Computed values

## Al₆PbSi₄ (space group R3̄c)
r2SCAN results
V/N: 18 Å3/atom